{"compound": "La6GeSb2Te3", "space_group": "C2/m, #12", "method": "r2SCAN+rVV10", "elastic constant C11 [GPa]": 133, "elastic constant C12 [GPa]": 18.0, "elastic constant C13 [GPa]": 22.9, "elastic constant C22 [GPa]": 102, "elastic constant C23 [GPa]": 57.9, "elastic constant C33 [GPa]": 94.7}
{"compound": "VS2", "space_group": "R-3m", "system": "-1.6% biaxial strain in the (0001) plane", "method": "rVV10", "frequency of the lowest Γ-point optical mode (negative values denote imaginary frequencies) [cm-1]": 234.3}
{"compound": "HfNi2Ru4Zn", "space_group": "Amm2, #38", "method": "HSE06", "calculated band gap Eg [eV]": 0.00}
{"compound": "YNi4SnAl2", "space_group": "R-3m", "system": "on the lattice of YNi4GaAl2", "method": "MACE-MPA-0 (machine-learned potential)", "second-order elastic constant C44 [GPa]": 44.68, "isotropic Poisson ratio (VRH)": 0.359, "longitudinal wave velocity of the polycrystalline aggregate [km s⁻¹]": 5.222, "transverse sound velocity vt of the polycrystalline aggregate [km s⁻¹]": 2.451, "θD from the mean sound velocity [K]": 335.3}